Q: What does DFT (LDA) give for SnGe7Si4 (Cm)?
A: The unit cell volume is 523.6 Å³ and the number of formula units Z is 2.

Q: What does DFT-r2SCAN give for Pd6InSn (Fm-3m)?
A: The unit cell volume is 511.9 Å³, the number of formula units Z is 4 and the volume per atom is 16.00 Å³.

Task: estimate the BEEF-vdW result for NaCN (sodium cyanide) (R3m).
Answer: unit cell volume (hexagonal axes) 152.6 Å³, number of formula units Z 3 and volume per atom 16.95 Å³

Q: What does r2SCAN+U give for MnCr2SbO8 (Imm2)?
A: The unit cell volume (Z = 2) is 241.4 Å³.

Q: What does DFT-r2SCAN give for zinc-blende gallium mononitride?
A: The unit cell volume is 91.00 Å³ and the number of atoms in the cell is 8.

Task: estimate the DFT-PBE result for elpasolite Cs2NaYBr6.
Answer: unit cell volume (40 atoms) 1520 Å³

Task: estimate the r2SCAN+rVV10 result for Zr3Si2 (P4/mbm).
Answer: unit cell volume (10 atoms) 185.9 Å³

Q: What does DFT-r2SCAN give for Y5Sb4S (I4/m)?
A: The unit cell volume is 564.0 Å³ and the number of formula units Z is 2.

Task: estimate the DFT-r2SCAN result for Rh2FeIn (Fm-3m).
Answer: unit cell volume 239.0 Å³ and number of atoms in the cell 16

Q: What does DFT-r2SCAN give for β-Li3TaO4 (C2/c) (remark: doubtful: the cell isn't fully relaxed)?
A: The unit cell volume (64 atoms) is 594.8 Å³ and the volume per atom is 9.293 Å³.

Q: What does DFT-r2SCAN give for Ba3SrTa2O9 (P321)?
A: The unit cell volume (15 atoms) is 232.2 Å³.

Task: estimate the vdW-DF-cx result for WMo3Se8 (P-6m2).
Answer: unit cell volume (12 atoms) 241.4 Å³ and volume per atom 20.11 Å³